formula & space group & theory & remark & result \\
\hline
amorphous Sb35As29S36 & - & r²SCAN+rVV10 & a learned potential made the glass & average As Born effective charge Z* -0.12 e; average S Born effective charge Z* -2.32 e; average Sb Born effective charge Z* 2.46 e \\
amorphous Al40.5Y26Si18.5Ta15 oxide & - & a learned potential & - & ρ 4.351 g/cm³; atomic density (N) 76.21 atoms/nm³; cation coordination number (average) 5.088 \\
Ca2InS4 & P-1 & DFT (r2SCAN) & - & C11 57.8 GPa; C12 23.7 GPa; C13 26.9 GPa; C22 68.1 GPa; C23 23.9 GPa; C33 76.3 GPa \\
Hf$_{3}$RhCu$_{2}$ & Cmmm & DFT (r2SCAN) & - & imaginary part of the dielectric constant due to interband transitions at 0.5 eV 63; imaginary part of the dielectric constant due to interband transitions at 0.75 eV 64; imaginary part of the dielectric constant due to interband transitions at 1 eV 53; imaginary part of the dielectric constant due to interband transitions at 1.25 eV 28; imaginary part of the dielectric constant due to interband transitions at 1.5 eV 22; imaginary part of the dielectric constant due to interband transitions at 2 eV 14 \\